First-principles data

Calculations on orthorhombic In₃AsS₂ [#71] with r²SCAN yield a permittivity at 633 nm (ε1) of 0.15 and a permittivity at 633 nm (ε2) of 4.2.
Calculations on ScInGe [Cmcm] with r²SCAN yield a permittivity at 633 nm (ε1) of 2.5 and a permittivity at 633 nm (ε2) of 25.
Calculations on tetragonal Pd₂BiO₄ [#88] with r²SCAN yield a permittivity at 633 nm (ε1) of 6.0 and a permittivity at 633 nm (ε2) of 5.7.
Calculations on Zr3PdPt2Ga2Al [Amm2] with r²SCAN yield a permittivity at 633 nm (ε1) of 12 and a permittivity at 633 nm (ε2) of 30.
With r²SCAN, we obtain for tetragonal Zr₂MgYN [#123] a permittivity at 633 nm (ε1) of 2.5 and a permittivity at 633 nm (ε2) of 15.
Calculations on tetragonal AuCuV₂ [#99] with r²SCAN yield a permittivity at 633 nm (ε1) of 7.3 and a permittivity at 633 nm (ε2) of 35.
With r²SCAN, we obtain for pyrite-type osmium diselenide a permittivity at 633 nm (ε1) of 24 and a permittivity at 633 nm (ε2) of 7.0.
With r²SCAN, we obtain for tetragonal Al₄Fe₅V [#123] a permittivity at 633 nm (ε1) of 5.7 and a permittivity at 633 nm (ε2) of 24.
With r²SCAN, we obtain for tetragonal Ru₄YSi₂ [#136] a permittivity at 633 nm (ε1) of 3.1 and a permittivity at 633 nm (ε2) of 34.
Calculations on triclinic AlGa₂Ag₆ [#2] with r²SCAN yield a permittivity at 633 nm (ε1) of -18 and a permittivity at 633 nm (ε2) of 20.
With r²SCAN, we obtain for monoclinic AlCu₂Mg₃La₂ [#8] a permittivity at 633 nm (ε1) of -8.3 and a permittivity at 633 nm (ε2) of 26.
With r²SCAN, we obtain for tetragonal Sn₂SbO₆ [#136] a permittivity at 633 nm (ε1) of 2.7 and a permittivity at 633 nm (ε2) of 3.1.
Calculations on rhombohedral Ti₃PdSe₆ [#148] with r²SCAN yield a permittivity at 633 nm (ε1) of 2.3 and a permittivity at 633 nm (ε2) of 13.
With r²SCAN, we obtain for hexagonal GaLaSi [#194] a permittivity at 633 nm (ε1) of -0.81 and a permittivity at 633 nm (ε2) of 15.
With r²SCAN, we obtain for tetragonal Ru₅TiHf₄ [#123] a permittivity at 633 nm (ε1) of 12 and a permittivity at 633 nm (ε2) of 26.
Calculations on tetragonal Sn₂Pd₅LaCa [#123] with r²SCAN yield a permittivity at 633 nm (ε1) of 3.0 and a permittivity at 633 nm (ε2) of 19.